Calculated properties

Calculations on PbThRb₂S₄ (P2/m) with r2SCAN yield a calculated band-gap energy of 2.26 eV.
Calculations on CaAsP (Pm) with r2SCAN (remark: without LO-TO splitting) yield a highest phonon wavenumber at q = 0 (without LO–TO splitting) of 358 cm^-1.